First-principles data

PdCd (space group Pm-3m, no. 221)
functional: DFT (r2SCAN)
net moment: 0.00 μB/formula unit